DFT results

chalcopyrite CdSnAs2
functional: PBE
unit cell volume: 475.9 Å³
number of formula units Z: 4

Si7Ge2C2Sn3 in No. 8
functional: GFN1-xTB (tight binding)
unit cell volume: 569.0 Å³
number of formula units Z: 2

LuAgTe2 in No. 164
functional: r2SCAN+SOC
unit cell volume: 111.9 Å³
number of formula units Z: 1
volume per atom: 27.97 Å³

Lu3ScSb4 in No. 221
functional: r2SCAN+rVV10
unit cell volume (8 atoms): 217.4 Å³

Cu2YGaSe4 in No. 121
functional: HSEsol
unit cell volume: 376.0 Å³
number of formula units Z: 2
volume per atom: 23.50 Å³

MgLa6Si in No. 123
functional: PET-OMAD-S (machine-learned potential)
unit cell volume: 235.8 Å³
number of formula units Z: 1

Li2NiF6 in No. 162
functional: r2SCAN+U
unit cell volume: 84.78 Å³
number of atoms in the cell: 9

RbPaOCl4 in No. 12
functional: r2SCAN+rVV10
unit cell volume (14 atoms): 376.2 Å³
volume per atom: 26.87 Å³